DFT results

| crystal | space group | case | functional | remark | result |
|---|---|---|---|---|---|
| SrMgAg$_5$ | I$\bar{4}$m2 | biaxially strained by +1% in the (001) plane, cell otherwise fixed | r²SCAN-L | - | average DOS within approximately ±0.2 eV of the Fermi level 0.380 states/eV per atom |
| Zn$_5$Se$_4$S | R3m | - | a fit to the RPA's screening (on r²SCAN's bands) | - | screening parameter 1.23 Å⁻¹ |
| CrFe$_2$Rh$_5$ | Pbam | - | DFT (r2SCAN) | - | volume magnetization μ$_{0M}$ 0.60 T; DOS spin polarization at E$_F$ -23 % |
| CsGaO$_2$ | Cmce | - | r²SCAN shifted to the HSE06 gap | - | direct absorption onset at α = 1 μm⁻¹ 5.00 eV; calculated absorption onset energy minus bandgap 0.24 eV; direct absorption onset at α = 10 μm⁻¹ 5.76 eV; α$_{direct}$ at λ = 589 nm 0.00 per μm; ideal PCE at 0.5 μm absorber thickness (direct transitions only) 0.0 % |
| SrMg$_2$SnGe | I4mm | - | DFT (r2SCAN) | - | Bader volume averaged over Sr sites 21.6 Å3; Bader volume averaged over Mg sites 7.8 Å3; Bader volume averaged over Sn sites 48.1 Å3; Bader volume averaged over Ge sites 43.4 Å3 |
| BaSn(AsO4)2 | P-3 | - | DFT (r2SCAN) | without LO-TO splitting | highest-frequency Γ mode without LO–TO splitting 920 cm^-1 |
| TaMo$_2$Pt | Ama2 | - | PET-MAD-S 1.6 (machine-learned potential) | - | E$_f$ -0.26 eV atom⁻¹ |
| Y$_3$Pd$_2$In$_3$ | P$\bar{6}$2m | -2.4% equibiaxial strain in (0001) | DFT (PBEsol) | - | average volume per atom 22.3 Å^3/atom |
| Nb3Sb2Te5 | I-43m | - | DFT (r2SCAN) | - | average longitudinal optical (LO) phonon energy 22 meV |
| Ba$_5$Sb$_2$OTe | P4/mmm | - | DFT (r2SCAN) | without LO-TO splitting | highest-frequency Γ mode without LO–TO splitting 225 cm^-1 |
| LuFe7(PO4)8 | P1 | - | r²SCAN+U | - | D$_{calc}$ 2.90 g cm⁻³ |
| MgV$_2$Se$_4$ | C2/m | (010) slab, 5.1 Å thin film | DFT (PBEsol) | - | average DOS within approximately ±0.2 eV of the Fermi level 0.365 states/eV per atom; spin polarization around the Fermi energy 43.69 %; largest single-site spin moment (m$_{max}$) 1.677 μB |
| a-Al$_{50}$N$_{50}$ (at.%) | - | interstitial Al | hybrid DFT (HSE06) | this method missed its lab check in oxides; a learned potential made the glass; only 2 of 6 sites gave a value | σ[ε$_{vert}$(+2→+1) − E$_{VBM}$] over sites 0.35 eV |
| Sr$_2$Ge$_3$Si | Fmmm | - | DFT (r2SCAN) | - | Drude plasma frequency 3.84 eV; √⟨v_F²⟩ 6.31 ×10⁵ m/s; resistivity–mean free path product (ρλ) 22.5 ×10⁻¹⁶ Ω m²; smallest principal plasma frequency 2.66 eV; maximum Drude plasma frequency 4.70 eV; ρλ product along the best axis 16.8 ×10⁻¹⁶ Ω m² |
| CrPd12Pt3 | P4/mmm | - | DFT (r2SCAN) | - | local magnetic moment on Cr -3.26 μB |
| Rh$_2$B | P4$_2$/mnm | (110) slab | DFT (r2SCAN) | - | surface energy 1.74 J m⁻² |